Computed values

GGA-PBEsol predicts that ReRbF6 [No. 148] (on the lattice of CsReF6) has a degree of spin polarisation around EF of 100 % and a largest on-site spin moment of 1.526 μ_B.
r²SCAN predicts that Al4FeMg [No. 51] has a Vzz at the Mg nucleus of -1.24 ×10²¹ V/m², a (Vxx − Vyy)/Vzz at the Mg site of 0.24, an abs(CQ) for Mg of 5.98 MHz, a highest Mg NQR frequency of 1.77 MHz, a Vzz at the Fe nucleus of 4.07 ×10²¹ V/m² and a (Vxx − Vyy)/Vzz at the Fe site of 0.51.